crystal & space group & functional & result \\
\hline
AlTi$_3$N & Cmcm, No. 63 & r²SCAN & conventional cell volume (Z = 4) 276.4 Å³ \\
Pd$_3$Se & Cmcm, No. 63 & r²SCAN & unit-cell volume (16 atoms) 266.6 Å³; volume per atom 16.66 Å³ \\
HfSc$_2$Te$_4$ & Cmmm, No. 65 & BEEF-vdW & conventional cell volume (14 atoms) 398.4 Å³ \\
NbTaP$_2$ & P3m1, No. 156 & GGA-PBE & unit cell volume 78.33 Å³; number of formula units Z 1 \\
RbKLi2Se2 & P4mm & WC & unit cell volume 150.8 Å³; number of formula units Z 1; volume per atom 25.13 Å³ \\
AgIn2Se4 & I-4 & r2SCAN+rVV10 & unit cell volume 382.1 Å³; number of formula units Z 2 \\
Cr$_{16}$Mo$_3$VNb$_4$ & P$\bar{4}$3m, No. 215 & GGA-PBEsol & cell volume V (24 atoms) 312.5 Å³ \\
KAlSi & P63/mmc & DFT-LDA & unit cell volume (6 atoms) 159.6 Å³ \\
VMnN$_2$ & R$\bar{3}$m, No. 166 & MACE-MPA-0 (machine-learned potential) & cell volume (hexagonal axes) 100.3 Å³; number of atoms in the cell 12 \\
MgZn3Hf4N8 & C2 & SevenNet-0+D3(BJ) (machine-learned potential) & conventional cell volume 439.8 Å³; number of atoms in the cell 32; volume per atom 13.74 Å³ \\
pyrochlore Y2Ge2O7 & Fd-3m & PBE0 & unit-cell volume 968.0 Å³; number of formula units Z 8; volume per atom 11.00 Å³ \\
TiCuLaBaO$_6$ & P4/mmm, No. 123 & r2SCANh & unit cell volume (20 atoms) 242.4 Å³; volume per atom 12.12 Å³ \\
LuNi$_{2}$P$_{2}$ & P$\bar{3}$m1 & r2SCAN+rVV10 & unit cell volume 74.43 Å³; number of formula units Z 1 \\
Au$_4$Ti & I4/m, No. 87 & r²SCAN & cell volume 169.5 Å³; number of atoms in the cell 10; volume per atom 16.95 Å³ \\
SnLa$_3$C & Pm$\bar{3}$m, No. 221 & r2SCAN+rVV10 & unit-cell volume 140.7 Å³; number of formula units Z 1 \\
Sn$_8$Pt$_3$Ni$_5$ & C2/m, No. 12 & GGA-PBEsol & volume of the unit cell (32 atoms) 578.7 Å³ \\
Li2TlPBr6 & R-3 & PET-OMat-S (machine-learned potential) & volume of the unit cell (hexagonal axes) 931.6 Å³; number of formula units Z 3 \\
CuHfSi & P6$_3$/mmc, No. 194 & PET-OMat-S (machine-learned potential) & unit cell volume 93.38 Å³; number of atoms in the cell 6 \\
TaKF$_6$ & R$\bar{3}$m, No. 166 & PET-MAD-S 1.6+D3(BJ) (machine-learned potential) & conventional cell volume (hexagonal axes) 359.2 Å³; number of formula units Z 3 \\
In$_{15}$MnSb$_8$P$_8$ & C2, No. 5 & r2SCAN+rVV10 & volume of the unit cell (Z = 2) 1878 Å³ \\
L12 Al$_3$Ti & - & mBEEF & cell volume V (Z = 1) 61.40 Å³ \\
RhSbTe & Pmn2$_1$, No. 31 & r²SCAN & unit cell volume 138.8 Å³; number of formula units Z 2 \\
IrRh$_2$Y$_3$ & P$\bar{3}$m1, No. 164 & r²SCAN & unit cell volume (12 atoms) 239.0 Å³ \\
V$_4$O$_7$F & Cm, No. 8 & r2SCAN+U & volume of the unit cell (Z = 2) 247.2 Å³ \\
SnSiO$_4$ & Cmmm, No. 65 & vdW-DF & conventional cell volume (12 atoms) 128.0 Å³; volume per atom 10.67 Å³ \\
CoGd$_6$Te$_2$ & P$\bar{6}$2m, No. 189 & r²SCAN & conventional cell volume (Z = 1) 247.1 Å³ \\
Zn$_3$CdSiO$_6$ & R3m, No. 160 & SevenNet-0+D3(BJ) (machine-learned potential) & conventional cell volume (hexagonal axes) 379.6 Å³; number of atoms in the cell 33; volume per atom 11.50 Å³ \\
Mg10CdPb & P-62m & GGA-PBE & volume of the unit cell 278.2 Å³; number of atoms in the cell 12 \\
Zr2BTe & P63/mmc & PET-MAD-S 1.6 (machine-learned potential) & cell volume (8 atoms) 154.3 Å³ \\
Co3NiSi8 & Pmmm & GGA-PBEsol & unit cell volume (Z = 1) 150.8 Å³ \\
double perovskite NbGdBa$_2$O$_6$ & I4/m, No. 87 & RPBE & unit cell volume 321.2 Å³; number of atoms in the cell 20; volume per atom 16.06 Å³ \\
VNb2TaO8 & Cmm2 & GGA-PBEsol & unit cell volume (24 atoms) 271.4 Å³; volume per atom 11.31 Å³ \\